DFT results

Within GGA-PBEsol, the strontium tantalum nitride Sr3TaN3 (Cmcm) (on the lattice of Ca3TaN3) is found to have a softest optical mode frequency at q = 0 (negative if unstable) of 68.82 cm⁻¹.

Within r2SCAN meta-GGA, Pt2Mo-type VNi2 (Immm) (-1.6% biaxial strain in the (001) plane) is found to have a softest optical mode frequency at q = 0 (negative if unstable) of 199.8 cm⁻¹.

the yttrium iron zinc carbide Y2FeZnC (P4/mmm) (+3.6% uniaxial strain along [110], other dimensions held) was studied in r2SCAN meta-GGA, where its softest optical mode frequency at q = 0 (negative if unstable) equals 49.95 cm⁻¹.

YRh2Sn (I4/mmm) (+3% shear strain between [110] and [001]) was studied in GGA-PBEsol, where its softest optical mode frequency at q = 0 (negative if unstable) equals 120.5 cm⁻¹.

Within GGA-PBEsol, intermetallic TaIr5 (Cmmm) (+1.5% biaxial strain in the (001) plane) is found to have a softest optical mode frequency at q = 0 (negative if unstable) of 107.6 cm⁻¹.

Within HSE06 hybrid DFT, intermetallic Zr2NbCo2 (Immm) is found to have a softest optical mode frequency at q = 0 (negative if unstable) of 116.9 cm⁻¹.

cubic hafnium(IV) nitride (I-43d) was studied in r2SCAN meta-GGA, where its softest optical mode frequency at q = 0 (negative if unstable) equals 93.30 cm⁻¹, its mean phonon thermal conductivity κph at a temperature of 300 K equals 7.676 W/m-K and its direction-averaged lattice contribution to the thermal conductivity at 300 K with every element isotopically pure equals 7.712 W/m-K.

Ni3SnN (Pm-3m) (+1.5% biaxial strain in the (111) plane) was studied in optB88-vdW, where its softest optical mode frequency at q = 0 (negative if unstable) equals -27.77 cm⁻¹.

AsSeCl (P3m1) was studied in vdW-DF-C09, where its softest optical mode frequency at q = 0 (negative if unstable) equals 123.3 cm⁻¹.

Within PET-OMAD-S (machine-learned potential), Au3NbSe3Te (R3m) is found to have a softest optical mode frequency at q = 0 (negative if unstable) of 28.93 cm⁻¹.

Within GGA-PBEsol, tantalum phosphide (I41md) (-0.8% biaxial strain in the (001) plane) is found to have a softest optical mode frequency at q = 0 (negative if unstable) of 144.7 cm⁻¹.

the silver nickel vanadium sulfide AgNi2VS4 (P-42m) (+2.4% uniaxial strain along [110]) was studied in GGA-PBEsol, where its softest optical mode frequency at q = 0 (negative if unstable) equals 61.78 cm⁻¹.

Within GGA-PBEsol, iron chromium sulfide (C2/m) (-1.6% biaxial strain in the (001) plane) is found to have a softest optical mode frequency at q = 0 (negative if unstable) of 157.0 cm⁻¹.

Ca2SnGeS4 (P2/m) was studied in GGA-PBEsol, where its softest optical mode frequency at q = 0 (negative if unstable) equals -35.46 cm⁻¹.

the barium magnesium sulfide Ba2MgS3 (Immm) was studied in PET-OMAD-S (machine-learned potential), where its softest optical mode frequency at q = 0 (negative if unstable) equals -149.7 cm⁻¹.

Ba3NF3 (P21/m) was studied in HSE06 hybrid DFT, where its softest optical mode frequency at q = 0 (negative if unstable) equals 39.09 cm⁻¹.